DFT results

With r2SCAN + spin-orbit coupling, we obtain for ordered MgTe0.5S0.5 in R3m, No. 160 a undoped Seebeck coefficient (900 K) of -461 μV/K. Calculations on BiTe in P-3m1, No. 164 with HSE06 + spin-orbit coupling yield a undoped Seebeck coefficient (a, 300 K) of 47 μV/K, a undoped Seebeck coefficient (a, 600 K) of 12 μV/K and a undoped Seebeck coefficient (a, 900 K) of -20 μV/K. Calculations on Pb2AuI7 in P-1, No. 2 with HSE06 + spin-orbit coupling yield a undoped Seebeck coefficient (best conducting, 600 K) of -715 μV/K, a undoped Seebeck coefficient (best conducting, 900 K) of -534 μV/K, a undoped Seebeck coefficient (second, 600 K) of 746 μV/K, a undoped Seebeck coefficient (second, 900 K) of 561 μV/K, a undoped Seebeck coefficient (third, 600 K) of 841 μV/K and a undoped Seebeck coefficient (third, 900 K) of 695 μV/K. Calculations on Nb2O3 in C2/c, No. 15 with HSE06 + spin-orbit coupling yield a undoped Seebeck coefficient (best conducting, 300 K) of -12 μV/K, a undoped Seebeck coefficient (best conducting, 600 K) of -25 μV/K, a undoped Seebeck coefficient (best conducting, 900 K) of -34 μV/K, a undoped Seebeck coefficient (second, 300 K) of 56 μV/K, a undoped Seebeck coefficient (second, 600 K) of 94 μV/K and a undoped Seebeck coefficient (second, 900 K) of 114 μV/K. With r2SCAN + spin-orbit coupling, we obtain for LiAgV2O4F4 in P2/c, No. 13 (remark: The holes are so heavy that they may hop rather than move in bands, which the calculation assumes) a undoped Seebeck coefficient (best conducting, 900 K) of -239 μV/K, a undoped Seebeck coefficient (second, 900 K) of -291 μV/K and a undoped Seebeck coefficient (third, 900 K) of -193 μV/K. With r2SCAN + spin-orbit coupling, we obtain for CaRh2Ge2 in I4/mmm, No. 139 (remark: The undoped crystal's own electrons and holes change the coefficient by 10 μV/K or more up to 10²¹ per cm³ at 300 K, up to 10²¹ at 600 K and up to 10²¹ at 900 K, and the second set's often at heavier doping and lower temperature too. Those values hang on the overlap, and on giving electrons and holes the same relaxation time. HSE06 gives these bands no gap) a undoped Seebeck coefficient (300 K) of 0 μV/K, a undoped Seebeck coefficient (600 K) of 1 μV/K and a undoped Seebeck coefficient (900 K) of 1 μV/K. With r2SCAN + spin-orbit coupling, we obtain for Ag2HgSiSeS3 in Cm (remark: The undoped crystal's own electrons and holes change the coefficient by 10 μV/K or more up to 10¹⁸ per cm³ at 600 K and up to 10¹⁹ at 900 K, and the second set's often at heavier doping and lower temperature too. Those values, of which some even have their sign reversed, hang on the gap, and on giving electrons and holes the same relaxation time. r2SCAN usually makes a gap too narrow. HSE06 gives these bands a gap of 1.33 eV) a undoped Seebeck coefficient (best conducting, 600 K) of -237 μV/K, a undoped Seebeck coefficient (best conducting, 900 K) of -321 μV/K, a undoped Seebeck coefficient (second, 600 K) of -437 μV/K, a undoped Seebeck coefficient (second, 900 K) of -174 μV/K, a undoped Seebeck coefficient (third, 600 K) of -553 μV/K and a undoped Seebeck coefficient (third, 900 K) of -362 μV/K. With r2SCAN + spin-orbit coupling, we obtain for Sr2Cu2O5 in Pbam, No. 55 (remark: The undoped crystal's own electrons and holes change the coefficient by 10 μV/K or more up to 10²¹ per cm³ at 300 K, up to 10²¹ at 600 K and up to 10²¹ at 900 K, and the second set's often at heavier doping and lower temperature too. Those values, of which some even have their sign reversed, hang on the overlap, and on giving electrons and holes the same relaxation time. r2SCAN can close a real gap) a undoped Seebeck coefficient (a, 300 K) of 32 μV/K, a undoped Seebeck coefficient (a, 600 K) of 41 μV/K, a undoped Seebeck coefficient (a, 900 K) of 37 μV/K, a undoped Seebeck coefficient (b, 300 K) of 16 μV/K, a undoped Seebeck coefficient (b, 600 K) of 55 μV/K and a undoped Seebeck coefficient (b, 900 K) of 74 μV/K. With r2SCAN + spin-orbit coupling, we obtain for YCuS2 in P212121 (remark: The undoped crystal's own electrons and holes change the coefficient by 10 μV/K or more up to 10¹⁸ per cm³ at 900 K, and the second set's often at heavier doping and lower temperature too. Those values hang on the gap, and on giving electrons and holes the same relaxation time. r2SCAN usually makes a gap too narrow. HSE06 gives these bands a gap of 2.10 eV) a undoped Seebeck coefficient (a, 900 K) of -638 μV/K, a undoped Seebeck coefficient (b, 900 K) of -165 μV/K and a undoped Seebeck coefficient (c, 900 K) of -475 μV/K. With HSE06 + spin-orbit coupling, we obtain for stannite-type CuZn2GaSe4 a undoped Seebeck coefficient (a, 900 K) of -688 μV/K and a undoped Seebeck coefficient (c, 900 K) of -679 μV/K. Calculations on KAuTe in P63/mmc with r2SCAN + spin-orbit coupling (remark: The undoped crystal's own electrons and holes change the coefficient by 10 μV/K or more up to 10²⁰ per cm³ at 300 K, up to 10²⁰ at 600 K and up to 10²⁰ at 900 K, and the second set's often at heavier doping and lower temperature too. Those values, of which some even have their sign reversed, hang on the overlap, and on giving electrons and holes the same relaxation time. r2SCAN can close a real gap) yield a undoped Seebeck coefficient (a, 300 K) of -52 μV/K, a undoped Seebeck coefficient (a, 600 K) of -65 μV/K, a undoped Seebeck coefficient (a, 900 K) of -61 μV/K, a undoped Seebeck coefficient (c, 300 K) of 99 μV/K, a undoped Seebeck coefficient (c, 600 K) of 109 μV/K and a undoped Seebeck coefficient (c, 900 K) of 118 μV/K. Calculations on Ba2MgBi2 in Cmc21 with r2SCAN + spin-orbit coupling (remark: The undoped crystal's own electrons and holes change the coefficient by 10 μV/K or more up to 10¹⁸ per cm³ at 600 K and up to 10¹⁹ at 900 K, and the second set's often at heavier doping and lower temperature too. Those values hang on the gap, and on giving electrons and holes the same relaxation time. r2SCAN usually makes a gap too narrow. HSE06 gives these bands a gap of 0.47 eV) yield a undoped Seebeck coefficient (a, 600 K) of -106 μV/K, a undoped Seebeck coefficient (a, 900 K) of -107 μV/K, a undoped Seebeck coefficient (b, 600 K) of 54 μV/K and a undoped Seebeck coefficient (b, 900 K) of 107 μV/K. With r2SCAN + spin-orbit coupling, we obtain for Ba2Ag2AsP in P-6m2 (remark: The undoped crystal's own electrons and holes change the coefficient by 10 μV/K or more up to 10¹⁸ per cm³ at 600 K and up to 10¹⁹ at 900 K, and the second set's often at heavier doping and lower temperature too. Those values hang on the gap, and on giving electrons and holes the same relaxation time. r2SCAN usually makes a gap too narrow. HSE06 gives these bands a gap of 0.74 eV) a undoped Seebeck coefficient (a, 300 K) of 370 μV/K, a undoped Seebeck coefficient (a, 600 K) of 177 μV/K and a undoped Seebeck coefficient (a, 900 K) of 116 μV/K. With HSE06 + spin-orbit coupling, we obtain for Ca3SbAs in Pmmn, No. 59 a undoped Seebeck coefficient (900 K) of -142 μV/K. With HSE06 + spin-orbit coupling, we obtain for AuTe2I in Pmma, No. 51 a undoped Seebeck coefficient (a, 300 K) of -56 μV/K, a undoped Seebeck coefficient (a, 600 K) of -86 μV/K, a undoped Seebeck coefficient (a, 900 K) of -88 μV/K, a undoped Seebeck coefficient (b, 300 K) of 33 μV/K, a undoped Seebeck coefficient (b, 600 K) of 59 μV/K and a undoped Seebeck coefficient (b, 900 K) of 68 μV/K. Calculations on MgZn2As2 in P-3m1, No. 164 with HSE06 + spin-orbit coupling yield a undoped Seebeck coefficient (300 K) of -651 μV/K, a undoped Seebeck coefficient (600 K) of -372 μV/K and a undoped Seebeck coefficient (900 K) of -275 μV/K.